Calculated properties

Formula, Symmetry, Theory, Remark, Result
WSeO6, P4/mmm, PET-OMAD-S (machine-learned potential), -, unit cell volume (Z = 1) 103.3 Å³
Rb3NbSe4, I-43m, LDA, -, unit cell volume (Z = 2) 513.4 Å³
SiGe, P-3m1, Tersoff (force field), -, unit cell volume 85.08 Å³; number of formula units Z 2; volume per atom 21.27 Å³
B3AlSb3As, Pmm2, MACE-MPA-0 (machine-learned potential), -, unit cell volume 156.1 Å³; number of formula units Z 1; volume per atom 19.52 Å³
TiNi4Ga, Cmmm, SevenNet-0 (machine-learned potential), -, unit cell volume 154.0 Å³; number of formula units Z 2; volume per atom 12.83 Å³
Al2Ga3As5, Imm2, GFN1-xTB (tight binding), -, unit cell volume 461.2 Å³; number of atoms in the cell 20
ZrPdIn, Cmcm, PBEsol, -, unit cell volume 226.6 Å³; number of atoms in the cell 12
SrNd2Os3Si9, Cm, r²SCAN, -, unit cell volume 541.8 Å³; number of formula units Z 2
Ga2MnWO8, Cmmm, MACE-MPA-0 (machine-learned potential), -, unit cell volume 256.3 Å³; number of formula units Z 2; volume per atom 10.68 Å³
CaC4O4, I41/amd, r²SCAN, -, unit cell volume (Z = 4) 486.0 Å³
Cs2ZrBr3Cl3, P1, r²SCAN, -, unit cell volume (9 atoms) 307.3 Å³; volume per atom 34.14 Å³
Cs2KRhF6, Fm-3m, MS2, -, unit cell volume (40 atoms) 757.6 Å³
Ga2Te5, I4/m, HSE06, -, unit cell volume (14 atoms) 451.9 Å³
SrScPt2Zn, I-4m2, PET-MAD-S 1.6 (machine-learned potential), -, unit cell volume (10 atoms) 211.7 Å³
rock-salt BP, -, PBEsol, -, unit cell volume (Z = 4) 78.98 Å³
CeAm3As4, Cmmm, r2SCAN+rVV10, -, unit cell volume (16 atoms) 417.6 Å³
UGa3, P4/mmm, HSE06, not the ground state, unit cell volume 78.49 Å³; number of atoms in the cell 4
Mg15HgC8, F-43m, r2SCANh, -, unit cell volume 1289 Å³; number of atoms in the cell 96
ScMnRh2, Fm-3m, r2SCAN+rVV10, -, unit cell volume (Z = 4) 240.6 Å³; volume per atom 15.04 Å³
BaLi2GeS4, P-421m, PBEsol, -, unit cell volume 377.4 Å³; number of atoms in the cell 16; volume per atom 23.59 Å³
Ti6CN5, P-31m, HSE06, -, unit cell volume 113.2 Å³; number of formula units Z 1
CsTl2BrF2, P63/mmc, r2SCAN+rVV10, -, unit cell volume (12 atoms) 322.3 Å³
InGaTe2, P-6m2, PBE+D3, -, unit cell volume 273.0 Å³; number of formula units Z 2
Fe5Ni, Cmmm, EAM (force field), -, unit cell volume (12 atoms) 140.4 Å³
Na2CuMgF6, P21/c, r²SCAN, -, unit cell volume (Z = 2) 225.8 Å³; volume per atom 11.29 Å³
LiRuP, P4/nmm, r²SCAN, -, unit cell volume (Z = 2) 91.50 Å³
ZrMo2O8, P-3m1, PET-OMat-S+D3(BJ) (machine-learned potential), -, unit cell volume (11 atoms) 182.6 Å³
Mg8S6TeSe, I-42m, PBEsol, -, unit cell volume 772.2 Å³; number of formula units Z 2; volume per atom 24.13 Å³
spinel ZnNi2O4, -, PBEsol, -, unit cell volume (56 atoms) 543.1 Å³
KLiPaSe3, P21/m, r2SCAN+rVV10, -, unit cell volume 344.4 Å³; number of atoms in the cell 12
In3TlSb2Bi2, Cm, LDA, -, unit cell volume 570.8 Å³; number of atoms in the cell 16
W5Al, C2/m, EAM (force field), -, unit cell volume 194.9 Å³; number of formula units Z 2; volume per atom 16.24 Å³